DFT results

[r²SCAN+D3(BJ)] Pt2SeS3 (P-3m1): unit cell volume = 231.4 Å³, number of formula units Z = 2
[r2SCAN] CsK2I3 (P-3m1): unit cell volume = 294.2 Å³, number of atoms in the cell = 6
[PBE] Sr2Bi3 (Pnna): conventional cell volume = 724.2 Å³, number of formula units Z = 4
[PBE] Ni2GeSi (P21/m): cell volume V = 103.9 Å³, number of formula units Z = 2, volume per atom = 12.99 Å³
[CHGNet 0.3.0 (machine-learned potential)] PtPdSi2 (Pmn21): unit-cell volume (8 atoms) = 122.5 Å³
[GFN1-xTB (tight binding)] GaB7N4As4 (Pmm2): volume of the conventional unit cell (16 atoms) = 203.3 Å³
[HSE06] Ir2BC3 (Fmm2): cell volume V = 423.7 Å³, number of formula units Z = 8
[PET-OMat-S (machine-learned potential)] ZrW2C (P63/mmc): conventional cell volume (8 atoms) = 121.5 Å³